Computed values

According to PBEsol, harmonic, rutile stannic oxide (SnO2) (P42/mnm, tetragonal) has a PBEsol first phonon gap edge ratio (upper/lower, 1 if gapless) of 1.28, a zero-point vibrational energy calculated with PBEsol of 68.5 meV atom⁻¹ and a vibrational entropy at 298 K (PBEsol) of 55.8 J/(mol K). Experiment gives it a standard entropy of 49 J/(mol K) (298 K). According to PBEsol, harmonic, nickel pyrovanadate (Ni2V2O7) (P-31m, trigonal) has a PBEsol first phonon gap edge ratio (upper/lower, 1 if gapless) of 1.04, a zero-point vibrational energy calculated with PBEsol of 72.6 meV atom⁻¹, a vibrational entropy at 298 K (PBEsol) of 192 J/(mol K) and a harmonic lattice specific heat at 298 K computed with the PBEsol functional of 202 J/(mol K). According to PBEsol, harmonic, ThSbAs (I4/mmm) has a PBEsol first phonon gap edge ratio (upper/lower, 1 if gapless) of 1, a zero-point vibrational energy calculated with PBEsol of 22.0 meV atom⁻¹ and a vibrational entropy at 298 K (PBEsol) of 122.7 J/(mol K). According to PBEsol, harmonic, Sn3RhRb (P63/mmc, hexagonal) has a PBEsol first phonon gap edge ratio (upper/lower, 1 if gapless) of 1, a zero-point vibrational energy calculated with PBEsol of 20.8 meV atom⁻¹, a vibrational entropy at 298 K (PBEsol) of 215.5 J/(mol K) and a harmonic lattice specific heat at 298 K computed with the PBEsol functional of 121.5 J/(mol K).